| compound | symmetry | case | theory | remark | result |
|---|---|---|---|---|---|
| CuIn3NiPdY3 | P-6 | - | DFT-PBEsol | - | electronic DOS in a window of about ±0.2 eV centered on the Fermi energy 0.729 states/eV per atom |
| ordered BeSn0.5Ge0.5BiAs | C2 | - | AM05 | - | electronic DOS in a window of about ±0.2 eV centered on the Fermi energy 0.044 states/eV per atom |
| La3Pt4Sc | P4/mmm | using the Ca3ScPt4 cell parameters | DFT-r2SCAN | doubtful | electronic DOS in a window of about ±0.2 eV centered on the Fermi energy 0.653 states/eV per atom |
| BaCa4Sr2 | P3m1 | - | r2SCAN+SOC | - | electronic DOS in a window of about ±0.2 eV centered on the Fermi energy 1.219 states/eV per atom |
| Pt2SiTi3 | P4/mmm | - | r2SCAN+SOC | - | electronic DOS in a window of about ±0.2 eV centered on the Fermi energy 0.870 states/eV per atom |
| PdSbSr | P6_3/mmc | - | DFT-HSE06 | - | electronic DOS in a window of about ±0.2 eV centered on the Fermi energy 0.619 states/eV per atom |
| Zr6CuP2 | P-62m | - | MS2 | - | electronic DOS in a window of about ±0.2 eV centered on the Fermi energy 0.930 states/eV per atom |
| CuLi8 | I4/mmm | under biaxial strain of -2% in the (100) plane | DFT-PBEsol | - | electronic DOS in a window of about ±0.2 eV centered on the Fermi energy 0.447 states/eV per atom; energy difference ΔE with respect to the unstrained lattice 1.769 meV/atom; direction-averaged in-plane stress σip (positive for tension) -0.585 GPa |
| BCMn4 | I422 | - | HISS | - | electronic DOS in a window of about ±0.2 eV centered on the Fermi energy 0.542 states/eV per atom |
| V2AlZn5 | C222 | - | DFT-r2SCAN | - | electronic DOS in a window of about ±0.2 eV centered on the Fermi energy 0.352 states/eV per atom; degree of spin polarisation around EF -94.51 %; largest local spin magnetic moment μ_spin 2.195 μB |
| Ir4MgTi3 | R-3m | - | WC | - | electronic DOS in a window of about ±0.2 eV centered on the Fermi energy 1.188 states/eV per atom |
| V2In | I4/mmm | +3% uniaxial strain along [001] | DFT-PBEsol | - | electronic DOS in a window of about ±0.2 eV centered on the Fermi energy 0.704 states/eV per atom; average vF 3.534 10⁵ m/s; orientationally averaged unscreened plasma frequency 4.070 eV; intraband plasma frequency ωp (E ∥ ab) 4.778 eV; unscreened plasma frequency along c 2.011 eV; ρ0λ averaged over transport directions 12.35 10⁻¹⁶ Ω m² |
| Mo2Nb3Rh | P4/mmm | - | SG4 | - | electronic DOS in a window of about ±0.2 eV centered on the Fermi energy 0.713 states/eV per atom |
| NiSc2Zn | P4/mmm | - | DFT-PBEsol | - | electronic DOS in a window of about ±0.2 eV centered on the Fermi energy 0.638 states/eV per atom |
| CaMg3La2Ni4 | C222 | - | DFT-r2SCAN | - | electronic DOS in a window of about ±0.2 eV centered on the Fermi energy 0.653 states/eV per atom |
| In4Sn | C2/m | under biaxial strain of -0.75% in the (001) plane | DFT-PBEsol | - | electronic DOS in a window of about ±0.2 eV centered on the Fermi energy 0.432 states/eV per atom; energy difference ΔE with respect to the unstrained lattice 0.921 meV/atom; direction-averaged in-plane stress σip (positive for tension) -0.803 GPa |